- Cr2ErSi2 [I4/mmm, tetragonal]: r²SCAN largest sphere-integrated spin magnetic moment (4f moments omitted) 2.81 μ_B
- HoTi2Ga4 [I4/mmm]: r²SCAN largest sphere-integrated spin magnetic moment (4f moments omitted) 0.75 μ_B